HfZr3Ni2 (space group P4mm, No. 99) by r2SCAN meta-GGA => average Bader charge of Hf 0.71 e, average Bader charge of Zr 0.82 e, average Bader charge of Ni -1.40 e
ScNi2B (space group P6_222, No. 180) by r2SCAN meta-GGA => average Bader charge of Sc 1.64 e, average Bader charge of Ni -0.57 e, average Bader charge of B -0.50 e
CrNiRu3 (space group P21/m) by r2SCAN meta-GGA => average Bader charge of Cr 0.86 e, average Bader charge of Ni -0.09 e, average Bader charge of Ru -0.26 e
Y4IrSe3 (space group Cmmm, No. 65) by r2SCAN meta-GGA => average Bader charge of Y 1.76 e, average Bader charge of Ir -2.55 e, average Bader charge of Se -1.50 e
LaCeBr6 (space group P-6, No. 174) by r2SCAN+U => average Bader charge of La 2.03 e, average Bader charge of Ce 2.02 e, average Bader charge of Br -0.68 e
Sc2NiPdSb2 (space group Pm, No. 6) by r2SCAN meta-GGA => average Bader charge of Sc 1.58 e, average Bader charge of Ni -0.81 e, average Bader charge of Pd -1.15 e, average Bader charge of Sb -0.60 e
Rb2Y4Cu4S9 (space group C2/m) by r2SCAN meta-GGA => average Bader charge of Rb 0.81 e, average Bader charge of Y 2.00 e, average Bader charge of Cu 0.45 e, average Bader charge of S -1.27 e
TiMoCo6 (space group Pmm2, No. 25) by r2SCAN meta-GGA => average Bader charge of Ti 1.39 e, average Bader charge of Mo 0.52 e, average Bader charge of Co -0.32 e
MgZn4 (space group Cmcm, No. 63) by r2SCAN meta-GGA => average Bader charge of Mg 1.59 e, average Bader charge of Zn -0.40 e
Ba4InO2 (space group Ima2, No. 46) by r2SCAN+rVV10 => average Bader charge of Ba 1.24 e, average Bader charge of In -2.05 e, average Bader charge of O -1.45 e
BiMnAlO5 (space group Pbam, No. 55) by r2SCAN+U => average Bader charge of Bi 2.05 e, average Bader charge of Mn 2.01 e, average Bader charge of Al 2.58 e, average Bader charge of O -1.33 e
Ra2SrS3 (space group P-3m1) by r2SCAN+rVV10 => average Bader charge of Ra 1.48 e, average Bader charge of Sr 1.54 e, average Bader charge of S -1.50 e
GdPuBr6 (space group C2, No. 5) by r2SCAN+rVV10 => average Bader charge of Gd 2.00 e, average Bader charge of Pu 1.92 e, average Bader charge of Br -0.65 e
Li2RaP2 (space group I4/mmm, No. 139) by r2SCAN meta-GGA => average Bader charge of Li 0.86 e, average Bader charge of Ra 1.33 e, average Bader charge of P -1.52 e
Zr3ZnGa3 (space group C2/m) by r2SCAN meta-GGA => average Bader charge of Zr 1.35 e, average Bader charge of Zn -0.59 e, average Bader charge of Ga -1.15 e
PdInBi (space group F-43m) by r2SCAN meta-GGA => average Bader charge of Pd -0.69 e, average Bader charge of In 0.52 e, average Bader charge of Bi 0.17 e